First-principles data

| formula | symmetry | functional | cohesive energy [eV per atom] | total DOS at the Fermi energy [per eV per atom] | unrenormalised electronic heat capacity coefficient [mJ/(mol K²)] | density ρ [g/cm³] | formation energy with SOC [eV per atom] |
|---|---|---|---|---|---|---|---|
| Na2AgNpSe4 | P2/m | DFT (r2SCAN) | 3.59 | 0.35 | 6.64 | 5.95 | -1.152 |
| Li<sub>2</sub>UTiS<sub>4</sub> | #10 | DFT (r2SCAN) | 4.81 | 0.07 | 1.20 | 4.71 | -1.664 |